Computed values

r2SCAN with HSE06 band edges gives Zn deposited on CdSe(000-1) (remark: this method failed a lab check: a barrier's change between two contacts on one III–V crystal; this method failed a lab check: a barrier's change between two nitrides or other such compounds on Si or Ge) an electron barrier of 0.0487 eV and a hole barrier of 1.37 eV.
r2SCAN+rVV10 with HSE06 band edges gives the TaB2(10-11)/SrCuAs(10-10) contact, lattice match 3 (remark: this method failed a lab check: a barrier's change between two metals on one substrate) an electron barrier of 0.649 eV and a hole barrier of -0.124 eV.
r2SCAN+rVV10 with HSE06 band edges gives the PdCu3(100)/LaCuO2(01-12) contact (remark: this method failed a lab check: a barrier's change between two metals on one substrate) an electron barrier of 1.64 eV and a hole barrier of 2.18 eV.
r2SCAN+rVV10 with HSE06 band edges predicts that the FePd(001)/rhombohedral BaTiO3(11-20) contact (remark: this method failed a lab check: a barrier's change between two metals on one substrate) has an electron barrier of 0.27 eV and a hole barrier of 3.40 eV.